Computed values

Sr6Zn5Al (1 0 0) [Cmmm, No. 65], film 8.1 angstroms in thickness / PBEsol / vacuum work function: 2.85 eV
Sc2WB6 (0 4 1) [Pbam, No. 55] / r²SCAN / vacuum work function: 4.12 eV
MgPd5Zn2 (1 0 0) [I4/mmm, No. 139], film 6.1 angstroms in thickness / r²SCAN / vacuum work function: 4.64 eV
CrAl2 (0 0 1) [Pnma, No. 62], Al-terminated, with Cr beneath / r²SCAN / vacuum work function: 4.30 eV
RbAu2Ga (1 0 1) [Pmna, No. 53] / r²SCAN / vacuum work function: 2.41 eV
dinickel silicide (Ni2Si) [P-62m, No. 189], (11-20)-oriented surface, Ni-terminated, with 2 Ni beneath / r²SCAN / vacuum work function: 4.80 eV; vs lab value: Ni2Si (Pnma): work function = 4.9 eV
Sr4Nb5O15 (1 0 0) [C2/m, No. 12] / r²SCAN / vacuum work function: 2.90 eV
Rb2PtCd (1 0 0) [Cmcm, No. 63] / r²SCAN / vacuum work function: 1.61 eV